DFT results

crystal; space group; theory; result
Sr2PtGe2; C2/m; r²SCAN; "Bader volume averaged over Sr sites 20.1 Å3; Bader volume averaged over Pt sites 28.6 Å3; Bader volume averaged over Ge sites 28.3 Å3"
BaWN₃; P2₁/c; r²SCAN; "Bader volume averaged over Ba sites 24.3 Å3; Bader volume averaged over W sites 12.8 Å3; Bader volume averaged over N sites 15.6 Å3"
MoCo₂Zn; Fm-3m; r²SCAN; "Bader volume averaged over Mo sites 14.1 Å3; Bader volume averaged over Co sites 12.0 Å3; Bader volume averaged over Zn sites 11.2 Å3"
TiPtCuIn; F-43m; r²SCAN; "Bader volume averaged over Ti sites 10.3 Å3; Bader volume averaged over Pt sites 22.9 Å3; Bader volume averaged over Cu sites 14.1 Å3; Bader volume averaged over In sites 16.0 Å3"
BaAgSn2S6; C2/c; r2SCAN+rVV10; "Bader volume averaged over Ag sites 18.1 Å3; Bader volume averaged over Ba sites 28.1 Å3; Bader volume averaged over Sn sites 16.8 Å3; Bader volume averaged over S sites 29.7 Å3"
GaTeI; P2₁/c; r2SCAN+rVV10; "Bader volume averaged over Ga sites 17.1 Å3; Bader volume averaged over Te sites 39.8 Å3; Bader volume averaged over I sites 48.3 Å3"
KNaMg2Sb2; P4mm; r2SCAN+rVV10; "Bader volume averaged over K sites 22.6 Å3; Bader volume averaged over Na sites 12.3 Å3; Bader volume averaged over Mg sites 7.6 Å3; Bader volume averaged over Sb sites 63.2 Å3"
CaAu2InGa; P4/nmm; r²SCAN; "Bader volume averaged over Ca sites 15.4 Å3; Bader volume averaged over Au sites 28.0 Å3; Bader volume averaged over In sites 22.4 Å3; Bader volume averaged over Ga sites 16.9 Å3"